Computed values

With r²SCAN, we obtain for Ba7Pd(BO3)6 [R-3] (evaluated at temperature T = 600 K) a percentage ratio of third-order to harmonic forces under classical thermal sampling of 20, a 100 × τ_4ph⁻¹/τ_total⁻¹ for heat-carrying modes of 19 and a percentage of lattice thermal conductivity from wave-like tunnelling of 46. Calculations on BaMn2Sb2 [I4/mmm] (evaluated at temperature T = 300 K) with r²SCAN+rVV10 yield a percentage ratio of third-order to harmonic forces under classical thermal sampling of 22, a 100 × τ_4ph⁻¹/τ_total⁻¹ for heat-carrying modes of 14 and a percentage of lattice thermal conductivity from wave-like tunnelling of 2. With r²SCAN+U, we obtain for Li2FeSiO4 [P21/c] (at 600 K) a percentage ratio of third-order to harmonic forces under classical thermal sampling of 24, a 100 × τ_4ph⁻¹/τ_total⁻¹ for heat-carrying modes of 11 and a percentage of lattice thermal conductivity from wave-like tunnelling of 18. Calculations on Nd3CuGeS7 [P63] (at 300 K) with r²SCAN yield a percentage ratio of third-order to harmonic forces under classical thermal sampling of 17, a 100 × τ_4ph⁻¹/τ_total⁻¹ for heat-carrying modes of 5 and a percentage of lattice thermal conductivity from wave-like tunnelling of 6. With r²SCAN+U, we obtain for pyroxene NaGe2VO6 (evaluated at temperature T = 300 K) a percentage ratio of third-order to harmonic forces under classical thermal sampling of 16, a 100 × τ_4ph⁻¹/τ_total⁻¹ for heat-carrying modes of 11 and a percentage of lattice thermal conductivity from wave-like tunnelling of 12. Calculations on Mg2Al3TiS8 [R-3m] (at 300 K) with r²SCAN yield a percentage ratio of third-order to harmonic forces under classical thermal sampling of 18, a 100 × τ_4ph⁻¹/τ_total⁻¹ for heat-carrying modes of 4 and a percentage of lattice thermal conductivity from wave-like tunnelling of 6. Calculations on Zn2SiTe4 [I-42m] (at 300 K) with r²SCAN+rVV10 yield a percentage ratio of third-order to harmonic forces under classical thermal sampling of 19, a 100 × τ_4ph⁻¹/τ_total⁻¹ for heat-carrying modes of 9 and a percentage of lattice thermal conductivity from wave-like tunnelling of 1. Calculations on BaMg2O3 [Immm] (at 600 K) with r²SCAN yield a percentage ratio of third-order to harmonic forces under classical thermal sampling of 21, a 100 × τ_4ph⁻¹/τ_total⁻¹ for heat-carrying modes of 14 and a percentage of lattice thermal conductivity from wave-like tunnelling of 12. Calculations on RbAuTe [Pmma] (evaluated at temperature T = 300 K) with r²SCAN+rVV10 yield a percentage ratio of third-order to harmonic forces under classical thermal sampling of 26, a 100 × τ_4ph⁻¹/τ_total⁻¹ for heat-carrying modes of 16 and a percentage of lattice thermal conductivity from wave-like tunnelling of 9. Calculations on YbAsO4 [I41/amd] (at 600 K) with r²SCAN yield a percentage ratio of third-order to harmonic forces under classical thermal sampling of 20, a 100 × τ_4ph⁻¹/τ_total⁻¹ for heat-carrying modes of 12 and a percentage of lattice thermal conductivity from wave-like tunnelling of 11. Calculations on K2VAs2 [Ibam] (evaluated at temperature T = 600 K) with r²SCAN+rVV10 yield a percentage ratio of third-order to harmonic forces under classical thermal sampling of 29, a 100 × τ_4ph⁻¹/τ_total⁻¹ for heat-carrying modes of 19 and a percentage of lattice thermal conductivity from wave-like tunnelling of 14. With r²SCAN+rVV10, we obtain for CuAu-ordered InAlAs2 (evaluated at temperature T = 600 K) a percentage ratio of third-order to harmonic forces under classical thermal sampling of 24, a 100 × τ_4ph⁻¹/τ_total⁻¹ for heat-carrying modes of 23 and a percentage of lattice thermal conductivity from wave-like tunnelling of 1. With r²SCAN+U, we obtain for Cu2GaCrO4 [P-3m1] (evaluated at temperature T = 300 K) a percentage ratio of third-order to harmonic forces under classical thermal sampling of 16, a 100 × τ_4ph⁻¹/τ_total⁻¹ for heat-carrying modes of 11 and a percentage of lattice thermal conductivity from wave-like tunnelling of 1. Calculations on AlSbSe4 [C2/m] (evaluated at temperature T = 600 K) with r²SCAN+rVV10 yield a percentage ratio of third-order to harmonic forces under classical thermal sampling of 26, a 100 × τ_4ph⁻¹/τ_total⁻¹ for heat-carrying modes of 10 and a percentage of lattice thermal conductivity from wave-like tunnelling of 4. With r²SCAN, we obtain for Ho3ScO6 [R-3] (evaluated at temperature T = 300 K) a percentage ratio of third-order to harmonic forces under classical thermal sampling of 14, a 100 × τ_4ph⁻¹/τ_total⁻¹ for heat-carrying modes of 2 and a percentage of lattice thermal conductivity from wave-like tunnelling of 3. With r²SCAN, we obtain for half-Heusler ScPdBi (evaluated at temperature T = 300 K) a percentage ratio of third-order to harmonic forces under classical thermal sampling of 18, a 100 × τ_4ph⁻¹/τ_total⁻¹ for heat-carrying modes of 6 and a percentage of lattice thermal conductivity from wave-like tunnelling of 1. Calculations on Cu2CdSnTe3S [Cm] (evaluated at temperature T = 300 K) with r²SCAN+rVV10 yield a percentage ratio of third-order to harmonic forces under classical thermal sampling of 23, a 100 × τ_4ph⁻¹/τ_total⁻¹ for heat-carrying modes of 16 and a percentage of lattice thermal conductivity from wave-like tunnelling of 2. With r²SCAN, we obtain for Ba3La2(CO3)5F2 [C2/m] (at 300 K) a percentage ratio of third-order to harmonic forces under classical thermal sampling of 14 and a percentage of lattice thermal conductivity from wave-like tunnelling of 44. With r²SCAN, we obtain for Ba2HfZrO6 [Fm-3m] (at 300 K) a percentage ratio of third-order to harmonic forces under classical thermal sampling of 14, a 100 × τ_4ph⁻¹/τ_total⁻¹ for heat-carrying modes of 22 and a percentage of lattice thermal conductivity from wave-like tunnelling of 8. Calculations on NaPr2OsO6 [P21/c] (evaluated at temperature T = 300 K) with r²SCAN yield a percentage ratio of third-order to harmonic forces under classical thermal sampling of 16, a 100 × τ_4ph⁻¹/τ_total⁻¹ for heat-carrying modes of 6 and a percentage of lattice thermal conductivity from wave-like tunnelling of 8. With r²SCAN, we obtain for Y3CuSiS7 [P63] (evaluated at temperature T = 600 K) a percentage ratio of third-order to harmonic forces under classical thermal sampling of 23, a 100 × τ_4ph⁻¹/τ_total⁻¹ for heat-carrying modes of 10 and a percentage of lattice thermal conductivity from wave-like tunnelling of 24. With r²SCAN, we obtain for HfTiO4 [P1] (evaluated at temperature T = 300 K) a percentage ratio of third-order to harmonic forces under classical thermal sampling of 14, a 100 × τ_4ph⁻¹/τ_total⁻¹ for heat-carrying modes of 4 and a percentage of lattice thermal conductivity from wave-like tunnelling of 17. Calculations on LiCaVF6 [P312] (evaluated at temperature T = 300 K) with r²SCAN+U yield a percentage ratio of third-order to harmonic forces under classical thermal sampling of 21, a 100 × τ_4ph⁻¹/τ_total⁻¹ for heat-carrying modes of 8 and a percentage of lattice thermal conductivity from wave-like tunnelling of 18. Calculations on ZnTiN2 [I-42d] (evaluated at temperature T = 300 K) with r²SCAN yield a percentage ratio of third-order to harmonic forces under classical thermal sampling of 16, a 100 × τ_4ph⁻¹/τ_total⁻¹ for heat-carrying modes of 4 and a percentage of lattice thermal conductivity from wave-like tunnelling of 1. With r²SCAN, we obtain for Na2BaSi2O6 [P21] (evaluated at temperature T = 300 K) a percentage ratio of third-order to harmonic forces under classical thermal sampling of 15, a 100 × τ_4ph⁻¹/τ_total⁻¹ for heat-carrying modes of 18 and a percentage of lattice thermal conductivity from wave-like tunnelling of 27. With r²SCAN, we obtain for Sc2Se3 [R-3] (evaluated at temperature T = 300 K) a percentage ratio of third-order to harmonic forces under classical thermal sampling of 18, a 100 × τ_4ph⁻¹/τ_total⁻¹ for heat-carrying modes of 4 and a percentage of lattice thermal conductivity from wave-like tunnelling of 4. Calculations on CdI2-type TiTe2 (evaluated at temperature T = 300 K) with r²SCAN+rVV10 yield a percentage ratio of third-order to harmonic forces under classical thermal sampling of 18, a 100 × τ_4ph⁻¹/τ_total⁻¹ for heat-carrying modes of 4 and a percentage of lattice thermal conductivity from wave-like tunnelling of 1. Calculations on Ba2Ag(PO4)2 [C2/m] (at 300 K) with r²SCAN yield a percentage ratio of third-order to harmonic forces under classical thermal sampling of 15, a 100 × τ_4ph⁻¹/τ_total⁻¹ for heat-carrying modes of 10 and a percentage of lattice thermal conductivity from wave-like tunnelling of 5. Calculations on Mn3Si2Te6 [P-31c] (evaluated at temperature T = 600 K) with r²SCAN+rVV10 yield a percentage ratio of third-order to harmonic forces under classical thermal sampling of 27, a 100 × τ_4ph⁻¹/τ_total⁻¹ for heat-carrying modes of 15 and a percentage of lattice thermal conductivity from wave-like tunnelling of 29. Calculations on Rb2LiCoH6 [P-3m1] (evaluated at temperature T = 300 K) with r²SCAN yield a percentage ratio of third-order to harmonic forces under classical thermal sampling of 20. Calculations on Lu2O3 [R-3c] (evaluated at temperature T = 300 K) with r²SCAN yield a percentage ratio of third-order to harmonic forces under classical thermal sampling of 15, a 100 × τ_4ph⁻¹/τ_total⁻¹ for heat-carrying modes of 4 and a percentage of lattice thermal conductivity from wave-like tunnelling of 2. Calculations on TbCrO3 [Pnma] (evaluated at temperature T = 300 K) with r²SCAN+U yield a percentage ratio of third-order to harmonic forces under classical thermal sampling of 14, a 100 × τ_4ph⁻¹/τ_total⁻¹ for heat-carrying modes of 6 and a percentage of lattice thermal conductivity from wave-like tunnelling of 4.